Calculated properties

CoPd in P4/nmm was studied in r2SCAN, where its conventional cell volume (4 atoms) equals 51.80 Å³.